DFT results

scattering in proportion to the density of states in r²SCAN with spin-orbit coupling run on K2HCl (space group P4/mmm), temperature: 600, doping: 21 finished: Seebeck coefficient with 10²¹ electrons per cm³ at 600 K, with scattering in proportion to the density of states = -39 μV/K, Seebeck coefficient with 10²¹ holes per cm³ at 600 K, with scattering in proportion to the density of states = 240 μV/K